Computed values

With PBEsol, we obtain for AlGaSe₅ [I4̄] (at 0.5 GPa) a lowest q = 0 optical phonon frequency ν_opt (minus sign if imaginary) of 84.93 cm-1, a mean electronic dielectric constant ε_∞ of 11.14, a static refractive index n(0) averaged over directions of 3.338 and a birefringence Δn (n_e − n_o) of -0.740.
With r²SCAN, we obtain for scandium sesquiselenide [Immm] a lowest q = 0 optical phonon frequency ν_opt (minus sign if imaginary) of 77.64 cm-1, a directionally averaged lattice thermal conductivity κ_L at 300 K of 7.510 W/(m K) and an orientation-averaged phonon thermal conductivity at 300 K for isotopically pure material of 7.662 W/(m K).
Calculations on MgAgZn₂S₄ [Ama2] with PBEsol yield a lowest q = 0 optical phonon frequency ν_opt (minus sign if imaginary) of 49.37 cm-1.
Calculations on Sc₂S₂Te [Immm] (biaxially strained by +4.5% in the (100) plane, cell otherwise fixed) with r²SCAN yield a lowest q = 0 optical phonon frequency ν_opt (minus sign if imaginary) of 56.70 cm-1, a mean electronic dielectric constant ε_∞ of 8.165 and a static refractive index n(0) averaged over directions of 2.857.
With PBEsol, we obtain for Zn₅S₂SeTe₂ [I4̄m2] a lowest q = 0 optical phonon frequency ν_opt (minus sign if imaginary) of 43.80 cm-1.
Calculations on L12 TiIr₃ (biaxially strained by +2% in the (111) plane, cell otherwise fixed) with r²SCAN yield a lowest q = 0 optical phonon frequency ν_opt (minus sign if imaginary) of 112.4 cm-1.
With r²SCAN+D3(BJ), we obtain for AlBiSe [P2₁/m] (+1.2% strain applied along the [010] axis) a lowest q = 0 optical phonon frequency ν_opt (minus sign if imaginary) of 50.02 cm-1.
Calculations on Cd2GeSe4 [I-42m] (+2.4% biaxial strain in the (001) plane) with PBEsol yield a lowest q = 0 optical phonon frequency ν_opt (minus sign if imaginary) of 50.24 cm-1, a mean electronic dielectric constant ε_∞ of 7.212 and a static refractive index n(0) averaged over directions of 2.685.
Calculations on RhPt₃Zn₄ [P4/mmm] (applied [100]–[001] shear of +1.5%) with PBEsol yield a lowest q = 0 optical phonon frequency ν_opt (minus sign if imaginary) of 69.23 cm-1.
Calculations on Y₃MoRu₄ [P4/mmm] with HSE06 yield a lowest q = 0 optical phonon frequency ν_opt (minus sign if imaginary) of 61.39 cm-1.
With PBEsol, we obtain for La₂CoSn [R3m] (biaxial ε_∥ = -0.8%, (112̄0) plane) a lowest q = 0 optical phonon frequency ν_opt (minus sign if imaginary) of 81.30 cm-1.
With PBEsol, we obtain for MgHg₃ZnTe₅ [R3m] (-2.4% strain applied along the [112̄0] axis) a lowest q = 0 optical phonon frequency ν_opt (minus sign if imaginary) of 16.42 cm-1.